cubic CdCr₄Se₈ (F4̄3m, #216); r2SCAN; volume: 22.4 Å³/atom
hexagonal ScZnSn (P6₃/mmc, #194); r2SCAN; volume: 19.8 Å³/atom
In6Ga2N (Fm-3m); r2SCAN; volume: 22.6 Å³/atom
triclinic C₃₆H₁₂F₄N₄ (P1̄, #2); r2SCAN+rVV10; volume: 10.7 Å³/atom